Computed values

crystal; symmetry; system; theory; remark; result
In1 La1 Pd1; P-62m; -; r2SCAN meta-GGA; -; "reflectance dip wavelength 690 nm; R_min at the reflectivity dip 51 %"
Ba3 Ga2 O8 Y1; C2/m; -; r2SCAN meta-GGA; -; "electron density-of-states effective mass 3.3 m₀; electron effective density of states (Nc) at 300 K 1.5e+20 cm^-3; ΔE to next CB (same spin) 3.60 eV; absolute energy difference between the majority- and minority-spin conduction band edges 2.91 eV; mh 3.3 m₀; valence-band density-of-states effective mass 4.9 m₀"
Co2 Nb1 V1; P4/mmm; -; r²SCAN + SOC; -; spin-only saturation magnetization μ₀M_s 0.84 T
Os4ZnAl6Si; P21; -; r2SCAN meta-GGA; -; average volume per atom 13.6 Å3/atom
Ag2 F8 Pd1; P21/c; -; r2SCAN meta-GGA; -; "on-site magnetic moment m_Ag 0.53 Bohr magnetons; on-site magnetic moment m_Pd 0.06 Bohr magnetons"
ordered Sn0.5Ge0.5O2; Cmmm; Al(Ge); r²SCAN with HSE06 band edges; further charges may be stable; "zero-phonon line for electron capture in charge state 0 2.06 eV; reorganisation energy λ for electron capture by a centre of charge 0 1.15 eV; avg. phonon energy (e⁻ capture at q = 0) 57 meV; lower bound on the Huang–Rhys factor S for electron capture in charge state 0 20.1; classical CC-diagram barrier to nonradiative electron trapping by a defect of charge 0 0.18 eV; luminescence band maximum for radiative capture of an electron by the defect with charge 0 0.91 eV"
Co2 Sn2 Th1; P4/nmm; -; r2SCAN meta-GGA; -; "n(Th 6d) per atom summed over filled states 2.8; centre of gravity of the occupied Th 6d states with respect to the Fermi energy -2.53 eV; n(Th 5f) per atom summed over filled states 0.5; centre of gravity of the occupied Th 5f states with respect to the Fermi energy -1.35 eV; n(Co 3d) per atom summed over filled states 7.9; centre of gravity of the occupied Co 3d states with respect to the Fermi energy -1.80 eV"
AgCrTaS4; Imma; -; r2SCAN meta-GGA; -; "stiffness coefficient c44 31.0 GPa; stiffness coefficient c55 31.9 GPa; stiffness coefficient c66 15.3 GPa"
La3 Sn2 Zn4; C2/m; -; r2SCAN meta-GGA; -; "lanthanum 5d density of states at the Fermi energy per eV per lanthanum atom 0.86; lanthanum 4f density of states at the Fermi energy per eV per lanthanum atom 0.070; zinc 3d density of states at the Fermi energy per eV per zinc atom 0.007; tin 5s density of states at the Fermi energy per eV per tin atom 0.007; tin 5p density of states at the Fermi energy per eV per tin atom 0.13"
Fe6 Ni5 Zn1; Cmmm; -; r²SCAN + SOC; -; spin-only saturation magnetization μ₀M_s 1.73 T
O9 Rh1 Sr3 Ti2; P-3m1; -; r2SCAN meta-GGA; -; "Curie temperature TC 192 K; TMF 310 K; paramagnetic Curie–Weiss temperature 310 K; magnon bandwidth W 269 meV"
Nb1 Te1; P-6m2; -; optB88-vdW; -; "electronic density of states near the Fermi level (within about 0.2 eV) 0.766 states/eV per atom; ⟨vF⟩ 4.065 10⁵ m/s"
N2 S2 Se1 Y4; C2/m; 600 K; r2SCAN meta-GGA; -; "lattice contribution to the thermal conductivity 3.5 W/mK; lattice thermal conductivity κl in the absence of isotopic disorder 3.5 W/mK; lattice contribution to the thermal conductivity with 100 nm grains 2.6 W/mK; phonon thermal diffusivity 1.9 mm²/s; isochoric heat capacity Cv 1.82 MJ/(m³ K); heat-capacity-weighted anharmonic phonon linewidth as a percentage of frequency 2.7"
Ga3 Pd4 Si1 Sr2; P-4m2; -; r2SCAN meta-GGA; -; "closest Pd–Ga contact distance 2.52 angstrom; closest Pd–Si contact distance 2.52 angstrom; closest Sr–Pd contact distance 3.33 angstrom"
Bi(HSeO3)(SeO3); Cmc21; -; r²SCAN+rVV10; -; "effective electron mass in the a direction 1.2 m₀; me* along b 1.6 m₀; effective electron mass in the c direction 3.2 m₀"
F-43m GaP(111)B with a R-3m NaLuS2(0001) overlayer; -; -; r²SCAN+rVV10 with HSE06 band edges; -; "valence band step from GaP to NaLuS2 -0.991 eV; conduction band step from GaP to NaLuS2 0.0443 eV"
Mn2Pd3; I4/mmm; -; r2SCAN meta-GGA; -; "interband contribution to ε2 at 0.5 eV 26; interband contribution to ε2 at 0.75 eV 31; interband contribution to ε2 at 1 eV 26; interband contribution to ε2 at 1.25 eV 34; interband contribution to ε2 at 1.5 eV 35; interband contribution to ε2 at 2 eV 31"
MgAgP; F-43m; at 300 K; r2SCAN meta-GGA; -; "cubic-to-harmonic force ratio in percent at classical thermal displacements 26; four-phonon scattering as a percentage of all scattering of heat-carrying phonons 28; coherence contribution to lattice thermal conductivity in percent 4"
Cu1 F6 Hg1 Rb1; Imma; -; r2SCAN meta-GGA; -; electron band mass 4.10 m₀
Cu3 Ti8 Zn1; P4/mmm; -; r2SCAN meta-GGA; -; "closest Ti–Cu contact distance 2.68 angstrom; closest Ti–Zn contact distance 2.76 angstrom"
Al1 Sb3 Zr5; P63/mcm; -; r2SCAN meta-GGA; -; "Zr root mean square displacement (1D RMSD) at 0 K 0.036 angstrom; Al root mean square displacement (1D RMSD) at 0 K 0.048 angstrom; Sb root mean square displacement (1D RMSD) at 0 K 0.034 angstrom"
Au1 Sc1 Si1; P-6m2; -; HSE06 + SOC; -; "intrinsic σ/τ at 300 K 43 ×10¹⁸ per Ω m s; intrinsic σ/τ at 600 K 46 ×10¹⁸ per Ω m s; intrinsic σ/τ at 900 K 51 ×10¹⁸ per Ω m s"
Sb2Te3; C2/m; -; r²SCAN+rVV10; -; "average Bader charge of Sb 0.56 e; average Bader charge of Te -0.37 e"
MgO; Fm-3m; interstitial Cr; r²SCAN with HSE06 band edges; -; "(2+/3+) CTL above the VBM 3.07 eV; (2+/3+) CTL below the CBM 3.47 eV; (1+/2+) CTL above the VBM 3.74 eV; (1+/2+) CTL below the CBM 2.80 eV; (0/1+) CTL above the VBM 5.75 eV; (0/1+) CTL below the CBM 0.79 eV"